Computed values

crystal & symmetry & case & theory & remark & result \\
\hline
MgGeSe2 & R-3m & - & r2SCAN meta-GGA & - & softest optical mode frequency at q = 0 (negative if unstable) 33.02 cm^-1 \\
WMg₃O₆ & #148 & - & r2SCAN meta-GGA & - & energy above the convex hull 33 meV/atom; E_coh 5.76 eV atom⁻¹; theoretical density 5.38 g/cm^3; ΔE_f with SOC -2.744 eV atom⁻¹ \\
NbB₂ (10-11)/PbSe (110) interface & - & - & r2SCAN+rVV10 & - & d_min (film–substrate) 2.02 Å; interfacial dipole energy 0.285 eV \\
PdNb₃Ta₄ & #123 & - & r2SCAN meta-GGA & - & ħω_p 5.69 eV; Fermi velocity v_F (rms) 4.91 ×10⁵ m/s; resistivity–mean free path product (ρλ) 8.00 ×10⁻¹⁶ Ω m²; minimum plasma energy ħω_p 4.41 eV; Drude plasma energy (maximum over directions) 6.23 eV; product of bulk resistivity and mean free path (ρ_0λ) along the optimal axis 6.58 ×10⁻¹⁶ Ω m² \\
Zn₄Cu₄Pd & #139 & - & r2SCAN meta-GGA & - & shear modulus 41.4 GPa; Young modulus 113 GPa; Poisson's ratio σ 0.37; theoretical density 9.00 g/cm^3; K 141 GPa; elastic anisotropy index Aᵁ 3.3 \\
GaRuCoFe & #216 & - & r2SCAN meta-GGA & - & d_NN(Co–Ga) 2.53 Å; d_NN(Fe–Co) 2.53 Å; d_NN(Fe–Ru) 2.53 Å \\
CoFeTiSi & #216 & (001) plane strained biaxially by +1.5%, remaining dimensions unchanged & DFT-LDA & doubtful: the smearing may have much effect on the result & spin polarisation near the Fermi level 67.14 %; largest local magnetic moment (spin contribution) 0.549 μB \\
PdTi₄N₂ & #63 & - & r2SCAN meta-GGA & - & ρλ figure of merit along the worst transport axis 33.0 ×10⁻¹⁶ Ω m² \\
FeV₃As₄ & #6 & - & r2SCAN meta-GGA & - & logarithmic volume derivative of the magnetic moment 1.19; K 95.0 GPa \\
Cr₂Ti₃C₂N₃ & #107 & lattice fixed to that of Zr₃Cr₂C₂N₃ & r2SCAN meta-GGA & - & magnetization M 0.6 μB per atom \\
NbMnRuSi & F-43m & - & r2SCAN meta-GGA & - & shear modulus 125 GPa; Young modulus 323 GPa; Poisson's ratio σ 0.30; theoretical density 8.65 g/cm^3; K 263 GPa; elastic anisotropy index Aᵁ 0.06 \\
Mg₂BaP₂ & #164 & - & r2SCAN+rVV10 & - & electron effective mass 0.43 m0 \\
Cd₄S₃Te & #115 & - & DFT (PBEsol) & doubtful & m_h* (harmonic average over directions) 0.205 m0 \\
ZnBa₂Sb₂ & #72 & mobile electrons & HSE06 with spin–orbit coupling & - & (S²σ/τ)_max at room temperature 6.6 ×10¹⁰ W/(m K² s); (S²σ/τ)_max at T = 600 K 23 ×10¹⁰ W/(m K² s); (S²σ/τ)_max at T = 900 K 44 ×10¹⁰ W/(m K² s) \\
PtGe₂ (110)/NiFe₂O₄ (100) [spinel (110)] interface & - & - & r2SCAN+rVV10 & - & d_min (film–substrate) 1.82 Å; interfacial dipole energy -0.63 eV \\
GaCu₅Ge & #63 & - & r2SCAN meta-GGA & - & 3d-projected local density of states at the Fermi level per eV per copper atom 0.11; 4s-projected local density of states at the Fermi level per eV per gallium atom 0.080; 4p-projected local density of states at the Fermi level per eV per gallium atom 0.35; 4s-projected local density of states at the Fermi level per eV per germanium atom 0.046; 4p-projected local density of states at the Fermi level per eV per germanium atom 0.54 \\
CoTiGe & #189 & - & DFT (PBEsol) & - & E_form -0.7 eV atom⁻¹ \\
LiGaSe₂O₈ & #12 & - & r2SCAN meta-GGA & - & energy above the convex hull 2 meV/atom; E_coh 3.87 eV atom⁻¹; theoretical density 4.23 g/cm^3 \\
diamond cubic Si & Fd-3m & In on Si's site next to interstitial Ni & HSE06 hybrid DFT & shallow levels aren't counted & max. stable charge state 1 e; lowest stable q -1 e \\
Zr₂Si/Si (111) Schottky contact & - & - & r2SCAN meta-GGA & - & interfacial energy 0.84 J m-2 \\
Cu₂LiPSe₄ & #121 & - & r2SCAN meta-GGA & - & ab-plane effective electron mass 0.85 m0; m_e* along c 9.9 m0 \\
C₅H₈F₄N₂O & #15 & P = 0.5 GPa & HSE06+BSE & - & binding energy E_bind of the lowest momentum-direct exciton 3.135 eV; refractive index at 589 nm including excitonic effects 1.631 \\
AlGaLi₂Se₄ & #82 & for T = 300 K & r2SCAN meta-GGA & - & κ_L along a in a single 100 nm grain 4.3 W/(m·K); κ_L ∥ b (within one 100 nm grain) 4.3 W/(m·K); intragranular κ_lat along the c axis (grain size 100 nm) 5.6 W/(m·K) \\
Al₂CaTe₄ & #125 & (001) plane strained biaxially by +1%, remaining dimensions unchanged & DFT (PBEsol) & doubtful & ε(0) 14 \\
PuNa₂CsF₆ & #146 & - & r2SCAN shifted to the HSE06 gap & - & direct optical absorption onset E_onset at 1 μm⁻¹ 6.23 eV; theoretical blueshift of the absorption onset from the bandgap 2.45 eV; direct optical absorption onset E_onset at 10 μm⁻¹ 6.79 eV; direct contribution to the absorption coefficient at 589 nm 0.00 per μm; ideal PCE at 0.5 μm absorber thickness (direct transitions only) 0.1 % \\
Nb₃LaO₉ & #33 & - & HSEsol & - & theoretical lowest direct bandgap 3.72 eV; theoretical density 6.07 g/cm^3; decomposition energy ΔE_d (compound minus competing phases) -5 meV/atom \\
Pd₁₂CaB₄ & #204 & - & r2SCAN meta-GGA & - & spectral position of the reflectivity minimum 440 nm; reflectivity at the bottom of the spectral dip 39 % \\
Pt2CoAl3 & P4/mmm & +0.75% uniaxial strain along [110] & DFT (PBEsol) & without LO-TO splitting & top zone-centre optical mode 348 cm^-1 \\
Heusler SnZrCo₂ & - & double counting: fixed, bands: r2scan, kelvin: 600 & r2SCAN+DMFT at 600 K with a fixed double counting & - & share of the density of states projected onto magnetic ions at the poorer gap edge in dynamical mean-field theory (0 if there is no gap or a wide band sets it) 0.00 % \\
BiTiSbO6 & P-31c & - & r2SCAN meta-GGA & - & 298 K rms displacement ⟨u_c²⟩^(1/2) of bismuth atoms 0.085 Å; √⟨u_⊥c²⟩ of Bi at 298 K 0.092 Å; 298 K rms displacement ⟨u_c²⟩^(1/2) of titanium atoms 0.096 Å; √⟨u_⊥c²⟩ of Ti at 298 K 0.066 Å; 298 K rms displacement ⟨u_c²⟩^(1/2) of antimony atoms 0.073 Å; √⟨u_⊥c²⟩ of Sb at 298 K 0.059 Å \\
In2Te & P-3m1 & (01-12) surface & r2SCAN meta-GGA & - & WF 3.7 eV \\
Mg₂C & #225 & Hᵢ & HSE06 hybrid DFT & further charges may be stable & (−/+) charge transition level above the VBM 1.36 eV; (−/+) charge transition level below the CBM 0.04 eV \\